Simulation summary

- orthorhombic Cs<sub>2</sub>S<sub>3</sub>(110) grown on monoclinic Ba<sub>3</sub>P<sub>14</sub>(011): r2SCAN+rVV10 with HSE06 band edges valence-band edge of Cs<sub>2</sub>S<sub>3</sub> above that of Ba<sub>3</sub>P<sub>14</sub> 0.50 eV, conduction-band edge of Cs<sub>2</sub>S<sub>3</sub> above that of Ba<sub>3</sub>P<sub>14</sub> 0.49 eV
- monoclinic C3 In3 Mo4 Ti2 in C2/c: r2SCAN titanium 3d density of states at the Fermi energy per eV per titanium atom 0.57, molybdenum 4d density of states at the Fermi energy per eV per molybdenum atom 0.88, indium 5s density of states at the Fermi energy per eV per indium atom 0.052, indium 5p density of states at the Fermi energy per eV per indium atom 0.14, carbon 2p density of states at the Fermi energy per eV per carbon atom 0.10
- L10 MnPd in P4/mmm, -2.25% uniaxial strain along [110], other dimensions held: HSE06 average DOS within approximately ±0.4 eV of the Fermi level 0.320 states/eV per atom, ω<sub>max</sub>(Γ) of the simulation cell 215.5 1/cm, maximum spin magnetic moment on a single atom 4.494 μ_B, energy relative to the unstrained structure 5.357 meV/atom, uniaxial stress (tension positive) -5.162 GPa; vs measured: unstrained MnPd (CuAuI type, P4/mmm): ordered moment 4.4 μB (for Mn, 298 K, neutron diffraction)
- tetragonal Cl2 F5 K3 Mn2 in I4/mmm: r2SCAN+U mean Mn spin moment together with the spin it induces in its surroundings 5 μ_B
- Cu2CdGeSeS3 in Cm: r2SCAN ΔE<sub>hull</sub> 14 meV/atom, cohesive energy per atom 3.51 eV/atom, calculated density 4.92 g cm⁻³
- MgSc3Co2 in P4/mmm: PBEsol mean atomic volume 17 Å3/atom
- rhombohedral Ag1 Pd8 Sr3 in R3m: r2SCAN CIE L* 78, color coordinate a* 0.00, CIELAB b* (+ yellow, − blue) 5, CIELAB chroma C* 5
- hexagonal In1 S2 Y3 in P6<sub>3</sub>/mmc: r2SCAN formation energy from the elements -1.7 eV/atom
- tetragonal Ge2 Pt2 Sr1 in I4/mmm: r2SCAN ε<sub>2</sub> at 3 eV excluding the intraband (Drude) term 7.9, ε<sub>2</sub> at 5 eV excluding the intraband (Drude) term 6.2
- monoclinic Ca1 O8 V3 in C2/m: r2SCAN+U C44 53.7 GPa, C55 42.9 GPa, C66 39.4 GPa, C15 -25.7 GPa, C25 -7.4 GPa, C35 0.0 GPa
- orthorhombic Ba2 Cu4 O8 Y1 in Cmmm, double counting: fixed, bands: r2scan, kelvin: 600: r2SCAN+DMFT at 600 K with no U on the anions and a fixed double counting, paramagnetic DMFT gap in the paramagnetic phase 0.0 eV, mass enhancement m*/m from DFT+DMFT 1.19, largest screened local moment along one axis from paramagnetic DMFT 0.08 μ_B, largest instantaneous local magnetic moment along one axis from DMFT 0.769 μ_B
- cubic La3 O1 Y1 in Pm-3m: r2SCAN+rVV10 wavelength of the reflectance dip 430 nm, reflectance at the dip minimum 61 %
- trigonal B1 Hf1 Nb1 Sn1 in P-3m1: r2SCAN hafnium 5d density of states at the Fermi energy per eV per hafnium atom 0.42, niobium 4d density of states at the Fermi energy per eV per niobium atom 1.03, tin 5s density of states at the Fermi energy per eV per tin atom 0.025, tin 5p density of states at the Fermi energy per eV per tin atom 0.20, boron 2p density of states at the Fermi energy per eV per boron atom 0.074
- Ni4AlGe in Pmc21: r2SCAN reflectance at a wavelength of 450 nm 47 %, reflectance at a wavelength of 550 nm 55 %, reflectance at a wavelength of 633 nm 60 %, reflectance at a wavelength of 650 nm 61 %
- triclinic O8 Pb1 U3 in P-1: HSE06 calculated VBM–CBM gap 1.9 eV
- trigonal Fe2 Te4 Tm1 in P-3m1: r2SCAN mean atomic volume 32 Å3/atom
- orthorhombic In2 Mg1 in Cmcm: r2SCAN bare intraband plasma frequency ħω_p 8.78 eV, smallest principal Drude plasma energy ħω_p 8.30 eV, lowest bulk plasmon energy 11.23 eV, plasmonic quality factor −ε<sub>1</sub>/ε<sub>2</sub> at 633 nm 2.6, solar absorptance α<sub>s</sub> (opaque) 11 %, light transmittance τ<sub>v</sub> of a 10 nm layer 15 %
- Ca3Fe4P4 in I-43m: r2SCAN phosphorus electric field gradient (V<sub>zz</sub>) -2.96 ×10²¹ V/m², P-site field-gradient asymmetry parameter 0.00
- a-Sn<sub>0.51</sub>Zn<sub>0.22</sub>W<sub>0.2</sub>Ga<sub>0.07</sub>O<sub>1.945</sub>: r2SCAN+rVV10 (remark: a learned potential made the glass) mass density (ρ) 6.39 g cm⁻³
- Ca4InSnP2 in Amm2: r2SCAN+rVV10 bulk modulus K 36 GPa
- tetragonal C1 La1 Ru2 Zn2 in P4/mmm: r2SCAN Drude plasma frequency 3.85 eV, Fermi velocity v<sub>F</sub> (rms) 4.39 ×10⁵ m/s, product of electrical resistivity ρ and carrier mean free path λ 15.4 ×10⁻¹⁶ Ω m², minimum plasma frequency 3.09 eV, ω<sub>p</sub>,max 4.17 eV, best-axis ρλ 12.8 ×10⁻¹⁶ Ω m²
- orthorhombic Ga2 La1 Rh1 in Cmmm: r2SCAN lanthanum electric field gradient (V<sub>zz</sub>) 6.15 ×10²¹ V/m², La-site field-gradient asymmetry parameter 0.31, magnitude of the La quadrupole coupling constant 30.7 MHz, highest La NQR frequency 6.51 MHz, rhodium electric field gradient (V<sub>zz</sub>) -9.81 ×10²¹ V/m², Rh-site field-gradient asymmetry parameter 0.03
- cubic Ba2 H6 Ru1 in Fm-3m, hole-type charge carriers: r2SCAN + SOC (remark: The holes are so heavy that they may hop rather than move in bands, which the calculation assumes) thermoelectric power at room temperature and a carrier density of 1e+18 cm⁻³ 740 μV K⁻¹, thermoelectric power at room temperature and a carrier density of 1e+19 cm⁻³ 542 μV K⁻¹, thermoelectric power at room temperature and a carrier density of 1e+20 cm⁻³ 346 μV K⁻¹, thermoelectric power at room temperature and a carrier density of 1e+21 cm⁻³ 173 μV K⁻¹
- Zn2SnSiP4 in I-4: r2SCAN max. principal κ<sub>L</sub> (300 K, BTE, r2SCAN) 28.68 W/m-K
- hexagonal Ge1 Mg4 Rh2 Sn1 in P-6m2: r2SCAN tin electric field gradient (V<sub>zz</sub>) 28.6 ×10²¹ V/m², Sn-site field-gradient asymmetry parameter 0.00, germanium electric field gradient (V<sub>zz</sub>) 15.0 ×10²¹ V/m², Ge-site field-gradient asymmetry parameter 0.00, magnitude of the Ge quadrupole coupling constant 71.0 MHz, highest Ge NQR frequency 11.8 MHz
- tetragonal Sc3 Se1 in I-4: r2SCAN Sc 3d electron count per atom (filled states) 2.0, band center ε_3d − E<sub>F</sub> of occupied Sc states -1.18 eV, Se 4p electron count per atom (filled states) 4.6, band center ε_4p − E<sub>F</sub> of occupied Se states -5.28 eV
- orthorhombic Ti4 V1 Zn5 in Pmmm: r2SCAN Ti 3d electron count per atom (filled states) 3.2, band center ε_3d − E<sub>F</sub> of occupied Ti states -1.44 eV, V 3d electron count per atom (filled states) 4.1, band center ε_3d − E<sub>F</sub> of occupied V states -1.50 eV, Zn 3d electron count per atom (filled states) 9.9, band center ε_3d − E<sub>F</sub> of occupied Zn states -7.22 eV
- monoclinic C<sub>8</sub>H<sub>8</sub>Br<sub>2</sub>N<sub>2</sub>O<sub>3</sub> in Cc: r2SCAN+rVV10 C 2p electron count per atom (filled states) 2.6, normalized first moment of the occupied C 2p projected density of states about the VBM -4.71 eV, H 1s electron count per atom (filled states) 0.7, normalized first moment of the occupied H 1s projected density of states about the VBM -5.27 eV, O 2p electron count per atom (filled states) 4.5, normalized first moment of the occupied O 2p projected density of states about the VBM -3.55 eV
- monoclinic Ba15 Cu8 La1 O24 in C2: r2SCAN+U (remark: the magnetic order is undecided) magnetic moment 0.0 μB per atom
- orthorhombic Au3 Zr1 in Pmmn: OFR2 average DOS within approximately ±0.2 eV of the Fermi level 0.508 states/eV per atom
- monoclinic Br7 Mn2 Na2 in C2/m: r2SCAN+U+rVV10 T<sub>CW</sub> 698 K
- tetragonal Ca1 La2 O1 Sn1 in P4/mmm: r2SCAN+rVV10 C<sub>abs</sub>/V of a small sphere in water (400–700 nm) 18 μm²/μm³, C<sub>abs</sub>/V of a small sphere in water (700–1350 nm) 11 μm²/μm³